Calculated properties

We ran G0W0 from r2SCAN on Fr3SbTe3 (R3m, #160) (atoms: as cut) and found that its computed G0W0 band gap is 2.56 eV.